First-principles data

wulfenite (lead molybdenum oxide) by HSE06+D3 (remark: D3 may have made this false; of the electrons alone, at long wavelengths) => refraction index 2.16, linear birefringence 0.0788 [measured: refractive index 2.4 (wulfenite, at 589 nm, single value listed), size of the birefringence 0.12 (wulfenite, single crystal, at 589 nm)]